Crystal & Symmetry & Theory & Result \\
\hline
stannite Cu$_{2}$ZnGeTe$_{4}$ & - & PET-OMat-S (machine-learned potential) & volume of the unit cell (16 atoms) 448.2 Å³ \\
PdAl & P2$_{1}$3, cubic & vdW-DF-cx & volume of the unit cell (8 atoms) 114.9 Å³ \\
ordered Zr$_{0.5}$Ti$_{2.5}$Te$_{2}$ & Cmmm, orthorhombic & r2SCAN+D3(BJ)-ATM & volume of the unit cell 449.5 Å³; number of atoms in the cell 20; volume per atom 22.48 Å³ \\
LaCo$_{2}$B$_{2}$ & I4/mmm, tetragonal & SevenNet-l3i5 (machine-learned potential) & volume of the unit cell 133.2 Å³; number of atoms in the cell 10; volume per atom 13.32 Å³ \\
Ga2ZrO5 & P2/c & r²SCAN & volume of the unit cell (80 atoms) 838.4 Å³ \\
BaAg$_{2}$PtAu & I4mm, tetragonal & rMS-RPBEl & volume of the unit cell 232.5 Å³; number of atoms in the cell 10 \\
V7Mo & P4/mmm & SevenNet-0 (machine-learned potential) & volume of the unit cell (8 atoms) 110.1 Å³; volume per atom 13.77 Å³ \\
LiHfPtTl & F-43m, cubic & HSE & volume of the unit cell 274.1 Å³; number of formula units Z 4 \\
ordered InP$_{0.5}$As$_{0.5}$ & Pmn2$_{1}$, orthorhombic & HSE & volume of the unit cell (16 atoms) 432.7 Å³ \\
Cr$_{5}$Ge$_{3}$C & P6$_{3}$/mcm, hexagonal & r²SCAN & volume of the unit cell (Z = 2) 234.4 Å³ \\
LiScAgAl & I-4m2 & r²SCAN & volume of the unit cell 134.6 Å³; number of atoms in the cell 8; volume per atom 16.83 Å³ \\
Sr$_{2}$FeWO$_{6}$ & Fm-3m, cubic & PET-OMat-S (machine-learned potential) & volume of the unit cell 517.7 Å³; number of atoms in the cell 40 \\
ZnTi$_{2}$O$_{2}$(PO$_{4}$)$_{2}$ & Fdd2, orthorhombic & r²SCAN & volume of the unit cell (120 atoms) 1422 Å³ \\
Pd$_{5}$NiGeSi$_{2}$ & Amm2, orthorhombic & r²SCAN & volume of the unit cell (18 atoms) 251.4 Å³ \\
ZrGe$_{2}$ & Cmcm, orthorhombic & r²SCAN & volume of the unit cell 219.1 Å³; number of atoms in the cell 12; volume per atom 18.26 Å³ \\
PdGa & P2$_{1}$3, cubic & RPBE & volume of the unit cell 125.4 Å³; number of formula units Z 4; volume per atom 15.68 Å³ \\